DFT results

hexagonal Nd7Ni5In6Ge3 in P-6, (10-10) facet by DFT-r2SCAN (remark: on the Nd side of (10−10), O next to Nd, H to Nd and Ni) => energy barrier for H2O dissociation from the molecularly adsorbed state (r²SCAN) 0.36 eV, r²SCAN co-adsorption energy of adjacent H2O fragments -2.21 eV, r2SCAN TS energy for H2O dissociation relative to the gas-phase molecule and clean surface -0.56 eV
monoclinic ZrRhP in P2_1/m by DFT-r2SCAN => Zr-4d N(EF) per eV per Zr atom 0.45, Rh-4d N(EF) per eV per Rh atom 0.26, P-3p N(EF) per eV per P atom 0.076